DFT results

IrDySb (P6̄2m, #189) / GGA-PBE (remark: 4f levels left out) / computed band gap 0.00 eV
AlInZn₂O₅ (P6₃/mmc, #194), biaxially strained by -1% in the (0001) plane / LDA / computed band gap 1.66 eV
Sr3P4 (Fdd2) / DD-r²SCANH with spin-orbit coupling / computed band gap 1.68 eV
Li₇O₂N (P6₃/mmc, #194), start: r²SCAN / GW (G₀W₀@r²SCAN) / computed band gap 4.74 eV
barium fluosilicate (R3̄m, #166) / DD-r²SCANH with spin-orbit coupling / computed band gap 14.03 eV
LiSmS2 (R-3m) / r²SCAN (remark: 4f levels left out) / computed band gap 2.19 eV
Na3As (Fm-3m) / DD-RSH-CAM with spin-orbit coupling / computed band gap 1.05 eV
ZnCu₂Zr (Fm3̄m, #225) / r²SCAN / computed band gap 0.00 eV